DFT results

Formula  Symmetry  Method  Mean distance from the Cu site to its 12 nearest neighbours [Å]
monoclinic FeCo$_{3}$Cu$_{2}$  P2/m  DFT-PBEsol  2.490